Calculated properties

Task: estimate the r2SCAN+rVV10 result for C$_{10}$H$_{12}$ClNO$_{2}$ (space group P-1).
Answer: shear modulus 5.6 GPa, elastic modulus (E) 14.5 GPa, Poisson ratio (ν) 0.30, crystallographic density D$_{x}$ 1.46 g/cc, incompressibility K 11.0 GPa and elastic anisotropy (universal index) 3.4

Q: What does r2SCAN+rVV10 give for PrAgO$_{2}$ (space group R-3m)?
A: The shear modulus is 22.3 GPa and the elastic modulus (E) is 62.6 GPa.

Task: estimate the r2SCAN+U result for YFe(AsO$_{4}$)$_{2}$ (space group I-4m2).
Answer: shear modulus 61.2 GPa, elastic modulus (E) 161 GPa, Poisson ratio (ν) 0.31, crystallographic density D$_{x}$ 4.85 g/cc, incompressibility K 138 GPa and elastic anisotropy (universal index) 1.1

Task: estimate the r²SCAN result for La$_{4}$Ir$_{2}$Pt (space group I-42d).
Answer: shear modulus 18.2 GPa, elastic modulus (E) 50.3 GPa, Poisson ratio (ν) 0.38, crystallographic density D$_{x}$ 10.2 g/cc, incompressibility K 69.6 GPa and elastic anisotropy (universal index) 1.1

Task: estimate the r²SCAN result for Cr$_{2}$SbS$_{2}$ (space group P2$_{1}$/m).
Answer: shear modulus 32.4 GPa, elastic modulus (E) 76.8 GPa, Poisson ratio (ν) 0.19, crystallographic density D$_{x}$ 4.85 g/cc, incompressibility K 39.1 GPa and elastic anisotropy (universal index) 0.66

Task: estimate the r2SCAN+rVV10 result for AgPb$_{4}$O$_{4}$Cl (space group P4/n).
Answer: shear modulus 15.1 GPa, elastic modulus (E) 37.5 GPa, Poisson ratio (ν) 0.24, crystallographic density D$_{x}$ 8.27 g/cc, incompressibility K 23.6 GPa and elastic anisotropy (universal index) 1.0

Task: estimate the r²SCAN result for ThCo$_{2}$Ga$_{3}$ (space group P6/mmm).
Answer: shear modulus 60 GPa and elastic modulus (E) 155 GPa

Q: What does r2SCAN+rVV10 give for CoTaTe$_{2}$ (space group P3m1)?
A: The shear modulus is 25.7 GPa, the elastic modulus (E) is 66.1 GPa, the Poisson ratio (ν) is 0.28, the crystallographic density D$_{x}$ is 8.69 g/cc, the incompressibility K is 38.4 GPa and the elastic anisotropy (universal index) is 4.6.